Computed values

compound, symmetry, system, method, remark, result
rhombohedral Rb₂KAu₃Bi₂, "R3̄m, No. 166", -, r²SCAN, -, computed direct band gap 1.461 eV
CdZnS2, Pmc21, Li on Zn's site, HSE, further charges may be stable, (1+/1−) defect level above the top of the valence band 0.20 eV; (1+/1−) defect level below the bottom of the conduction band 2.42 eV
triclinic C₃₀H₃₆N₂O₂, "P1̄, No. 2", -, r2SCAN+rVV10, -, hull distance 109 meV/atom; E_coh per atom 4.87 eV/atom; calculated density 1.31 g/cm³
monoclinic HfO2, P21/c, Nb on Hf's site, HSE, -, ZPL energy for hole capture by the 0 charge state 3.52 eV; reorganization energy for hole capture by the q = 0 defect 0.92 eV; average phonon energy for hole capture in charge state 0 79 meV; lower bound on the Huang–Rhys factor S for hole capture in charge state 0 11.6; classical barrier for nonradiative hole capture in charge state 0 1.84 eV; PL peak position for radiative hole capture by the 0 charge state 2.60 eV
orthorhombic CdSc₂S₄, "Cmcm, No. 63", -, r²SCAN, -, calculated density 3.86 g/cm³; energy above the lowest-energy combination of other phases 96 meV/atom; E_coh per atom 4.72 eV/atom
tetragonal Sc₃ZrNi₂, "P4/mmm, No. 123", -, MACE-MPA-0 (machine-learned potential), -, VRH shear modulus G 38.66 GPa; E_Hill 100.1 GPa; C11 147.9 GPa; C12 44.32 GPa; C13 59.17 GPa; C33 113.0 GPa
cubic Sr₃B₂N₄, "Pm3̄m, No. 221", p-type conduction, r2SCAN with spin–orbit coupling, -, "Seebeck coefficient (1e+18 cm⁻³ doping, 600 K) 667 uV/K; Seebeck coefficient (1e+19 cm⁻³ doping, 600 K) 469 uV/K; Seebeck coefficient (1e+20 cm⁻³ doping, 600 K) 275 uV/K; Seebeck coefficient (1e+21 cm⁻³ doping, 600 K) 106 uV/K"
GdYScSbO7, Imma, -, r²SCAN, -, n(Gd 5d) per atom summed over filled states 1.1; centre of gravity of the occupied Gd 5d states with respect to the top of the valence band -2.65 eV; n(Gd 4f) per atom summed over filled states 7.1; centre of gravity of the occupied Gd 4f states with respect to the top of the valence band -2.65 eV; n(Y 4d) per atom summed over filled states 1.1; centre of gravity of the occupied Y 4d states with respect to the top of the valence band -2.94 eV
tetragonal Li₅Cu, "P4/mmm, No. 123", with the lattice vectors of Ag₅Cu, PET-OMAD-S (machine-learned potential), -, lowest ω_opt(Γ) (< 0 if imaginary) 91.88 cm-1
RbK2PdF5, P4/mbm, "(101) surface, ending in F over F, RbPd (out of RbPdF) and F and, on the other side, ending in F (out of RbPdF) over F, K, K and F", r²SCAN, -, avg. surface energy γs 0.43 J/m2; filled surface-state level above Ev 0.90 eV; mean tensile surface stress averaged over in-plane directions -0.2 N/m
orthorhombic Cu₂ZnGeSe₂S₂, "Pmn2₁, No. 31", n-type conduction, r2SCAN with spin–orbit coupling, "The undoped crystal's own electrons and holes change the coefficient by 10 μV/K or more up to 10¹⁸ per cm³ at 900 K, and the second set's often at heavier doping and lower temperature too. Those values hang on the gap, and on giving electrons and holes the same relaxation time. r2SCAN usually makes a gap too narrow. HSE06 gives these bands a gap of 1.45 eV", "Seebeck coefficient (1e+18 cm⁻³ doping, 900 K) -346 uV/K; Seebeck coefficient (1e+19 cm⁻³ doping, 900 K) -284 uV/K; Seebeck coefficient (1e+20 cm⁻³ doping, 900 K) -172 uV/K; Seebeck coefficient (1e+21 cm⁻³ doping, 900 K) -94 uV/K"
HfO₂(1̄11) (baddeleyite structure)/RuAl(110) interface, -, -, r2SCAN+rVV10, this method failed a lab check: a work of adhesion's change between two substrates, "interfacial work of separation 1.49 J/m2; effective work of adhesion min(W_sep, 2γ_metal) 1.49 J/m2; contact angle 117 degrees"